Computed values

r²SCAN+rVV10 shifted to the HSE06 gap run on RbIrCl₆ (R3̄m, rhombohedral) finished: refractive index at 589 nm (across c) = 1.94, refractive index at 589 nm (along c) = 2.42
r2SCAN run on Zr₂Mo₃WO₁₆ (P1, triclinic), -1% (001) biaxial strain finished: calculated smallest direct gap = 3.402 eV
r2SCAN run on Ti₂VNi (P4/mmm, tetragonal) finished: resistivity times mean free path along worst axis = 19.5 ×10⁻¹⁶ Ω m²
r2SCAN run on VWAsP (Pmn2₁, orthorhombic), (010) facet, 17.1 Å slab finished: work function = 4.85 eV
r2SCAN run on CaCo₂Si₃ (Cmcm, orthorhombic) (remark: metallic, and in good metals electrons carry most of the heat) finished: bulk over shear modulus = 1.86, longitudinal sound speed = 7.24 km/s, transverse sound speed = 4.05 km/s, mean sound speed = 4.51 km/s, Debye temperature = 554 K, minimum lattice thermal conductivity = 1.5 W/(m K)
HSE06 run on BiFe0.625Al0.375O3 (R3c), random alloy finished: calculated band gap = 3.37 eV
r2SCAN run on K₂NaRuF₆ (P2₁/c, monoclinic) finished: rms displacement along one axis at 0 K (K) = 0.067 Å, rms displacement along one axis at 0 K (Na) = 0.059 Å, rms displacement along one axis at 0 K (Ru) = 0.035 Å, rms displacement along one axis at 0 K (F) = 0.073 Å
r²SCAN+rVV10 run on tetragonal CaHCl (001) on cubic PbTe (100) finished: work of separation = 0.228 J/m², shortest distance across = 3.53 Å, interface dipole = -0.0733 eV